Calculated properties

Crystal	Symmetry	Theory	Electron density-of-states effective mass [mₑ]	Conduction band effective density of states N_c at room temperature [per cm³]	Energy separation to the next conduction band of the same spin [eV]	Hole mass [mₑ]	Effective hole mass for density of states calculations [mₑ]	VB effective density of states at room temperature [per cm³]
CuGd₂NaS₄	No. 63	r2SCAN	1.3	3.9e+19	0.00	1.1	2.0	7e+19